## Ba8Pt2AuIn in P2/m
DFT-r2SCAN results
plasma frequency: 1.66 eV
rms Fermi velocity: 2.51 ×10⁵ m/s
resistivity times mean free path: 49.4 ×10⁻¹⁶ Ω m²
lowest plasma frequency: 1.40 eV
highest plasma frequency: 1.84 eV
resistivity times mean free path along best axis: 41.9 ×10⁻¹⁶ Ω m²

## Ba2Zn3In5 in Ibam
DFT-r2SCAN results
plasma frequency: 4.42 eV
rms Fermi velocity: 7.18 ×10⁵ m/s
resistivity times mean free path: 19.3 ×10⁻¹⁶ Ω m²
lowest plasma frequency: 4.11 eV
highest plasma frequency: 4.59 eV
resistivity times mean free path along best axis: 17.9 ×10⁻¹⁶ Ω m²

## V-Co-Ga compound VCo6Ga in P4/mmm
DFT-r2SCAN results
plasma frequency: 3.69 eV
rms Fermi velocity: 2.67 ×10⁵ m/s
resistivity times mean free path: 11.2 ×10⁻¹⁶ Ω m²
lowest plasma frequency: 3.37 eV
highest plasma frequency: 3.84 eV
resistivity times mean free path along best axis: 10.4 ×10⁻¹⁶ Ω m²

## BaSnAs2 (barium tin arsenide) in I4/mcm
r2SCAN+rVV10 results
plasma frequency: 0.32 eV
rms Fermi velocity: 2.45 ×10⁵ m/s
lowest plasma frequency: 0.27 eV
highest plasma frequency: 0.39 eV

## Mg-Rh-Ir compound Mg2RhIr in Cm
DFT-r2SCAN results
plasma frequency: 4.25 eV
rms Fermi velocity: 6.17 ×10⁵ m/s
resistivity times mean free path: 17.9 ×10⁻¹⁶ Ω m²
lowest plasma frequency: 3.20 eV
highest plasma frequency: 5.13 eV
resistivity times mean free path along best axis: 12.7 ×10⁻¹⁶ Ω m²

## Ti-Ni-Ir compound Ti2Ni9Ir in C2/m
DFT-r2SCAN results
plasma frequency: 2.87 eV
rms Fermi velocity: 2.05 ×10⁵ m/s
resistivity times mean free path: 14.2 ×10⁻¹⁶ Ω m²
lowest plasma frequency: 2.43 eV
highest plasma frequency: 3.32 eV
resistivity times mean free path along best axis: 11.2 ×10⁻¹⁶ Ω m²

## Ba-Sc-Sn compound Ba2Sc3Sn4 in P21/c
DFT-r2SCAN results
plasma frequency: 0.76 eV
rms Fermi velocity: 1.78 ×10⁵ m/s
resistivity times mean free path: 178 ×10⁻¹⁶ Ω m²
lowest plasma frequency: 0.50 eV
highest plasma frequency: 0.93 eV
resistivity times mean free path along best axis: 129 ×10⁻¹⁶ Ω m²

## Ti2SiP3 in P-4m2
DFT-r2SCAN results
plasma frequency: 3.76 eV
rms Fermi velocity: 5.41 ×10⁵ m/s
resistivity times mean free path: 19.8 ×10⁻¹⁶ Ω m²
lowest plasma frequency: 1.61 eV
highest plasma frequency: 4.46 eV
resistivity times mean free path along best axis: 14.2 ×10⁻¹⁶ Ω m²